- Rb2K2Ag2AsP (space group #6): HSE06 hybrid DFT cell volume V 249.6 Å³, number of atoms in the cell 8
- aluminum rhodium oxide Al4Rh2O9 (space group #165): r2SCAN meta-GGA cell volume V (30 atoms) 276.0 Å³, volume per atom 9.200 Å³
- zirconium platinum silicide ZrPt6Si4 (space group #187): r2SCAN+rVV10 cell volume V (11 atoms) 166.6 Å³
- calcium tin oxide CaSn3O7 (space group #2): r2SCAN meta-GGA cell volume V (22 atoms) 279.4 Å³
- K2MgBr2Cl2 (space group #139): r2SCAN+rVV10 cell volume V 394.5 Å³, number of atoms in the cell 14, volume per atom 28.18 Å³
- Ba2CN2O (space group #166): MS1 cell volume V (hexagonal axes, Z = 3) 370.7 Å³, volume per atom 20.60 Å³
- alpha-quartz GeO2 (space group P3221): PBE+D3(BJ) cell volume V (Z = 3) 123.4 Å³
- Sc2CoCuIn4 intermetallic (space group #38): r2SCAN meta-GGA cell volume V 308.5 Å³, number of formula units Z 2
- Ti3Te2 (space group I4/mmm): optPBE-vdW cell volume V 227.2 Å³, number of formula units Z 2, volume per atom 22.72 Å³
- inverse spinel Mg2SnO4 (space group #74): DFT (PBE) cell volume V 334.8 Å³, number of formula units Z 4, volume per atom 11.96 Å³
- yttrium zinc germanide YZnGe (space group #189): DFT (PBE) cell volume V 182.3 Å³, number of atoms in the cell 9, volume per atom 20.26 Å³
- barium manganese niobium oxide Ba2MnNbO6 (space group #225): DFT (PBEsol) (remark: not the ground state) cell volume V 518.0 Å³, number of formula units Z 4, volume per atom 12.95 Å³